Calculated properties

tetragonal W-Ru compound W5Ru3 (P4/mmm)
functional: MACE-MPA-0 (machine-learned potential)
unit cell volume: 121.0 Å³
number of atoms in the cell: 8
volume per atom: 15.12 Å³